YFe4Zn8 (space group I4/mmm, No. 139) by r²SCAN → unit-cell volume 380.1 Å³, number of formula units Z 2
LiAgSO4 (space group I-4, No. 82) by r²SCAN → volume of the unit cell (14 atoms) 194.7 Å³, volume per atom 13.91 Å³
NbNiSi (space group F-43m, No. 216) by LDA → volume of the conventional unit cell 173.7 Å³, number of formula units Z 4
hafnia (space group Pbcn, No. 60) by r²SCAN → conventional cell volume (Z = 4) 147.0 Å³